r²SCAN gives RbAlHf2O6 (space group P4/mmm, tetragonal) a unit cell volume (Z = 1) of 142.0 Å³.